With r²SCAN+rVV10, we obtain for Bi2Th (P4/nmm) a colour CIELAB (L*) of 75, a colour CIELAB (a*) of -3, a colour CIELAB (b*) of -3 and a colour CIELAB (C*) of 4.